* tetragonal UNiGa5 (No. 123): PET-OMat-S (machine-learned potential) (remark: not the ground state) unit cell volume 122.6 Å³, number of formula units Z 1
* monoclinic K3NaMo2O8 (No. 15): r²SCAN cell volume V 946.4 Å³, number of formula units Z 4, volume per atom 16.90 Å³